First-principles data

HSE06 gives interstitial O in amorphous In2O3 (remark: this method missed its lab check; a learned potential made the glass; only 2 of 6 sites gave a value) a trap level σ over sites (vertical transition 0 → +1, energies from Ev) of 0.20 eV and a trap level σ over sites (vertical transition -1 → -2, energies from Ev) of 0.18 eV.

r²SCAN+U+rVV10 gives Tl2CuHgCl6 (C2/m) a VBM-referenced center of mass of the occupied Hg 5d partial DOS of -5.95 eV, a number of 3p electrons per chlorine atom in filled states of 5.5 and a VBM-referenced center of mass of the occupied Cl 3p partial DOS of -2.06 eV.

r²SCAN with HSE06 band edges gives cubic Ag₃Sn₂Ge₃P₆ (I4̄3m, No. 217) a p-type limit of EF − EV of -0.62 eV and an n-type pinning energy below the conduction band minimum of 0.17 eV.

HSE06 gives S on N's site in Zr3N4 (Pnma) (site 4c at 0.36 0.25 0.48) (remark: further charges may be stable) a (0/+) CTL above the VBM of 1.98 eV and a (0/+) CTL below the CBM of 0.00 eV.